Formula	Symmetry	Case	Functional	Effective mass of electrons [m₀]
BeWO4	F-43m	-	SCAN	2.81
HfSiC2	P3m1	-0.8% (0001) biaxial strain	optB88-vdW	0.38
perovskite TlCrO3	-	-	r2SCAN	0.48
Tl2TeO3	C2	-	r2SCAN	1.45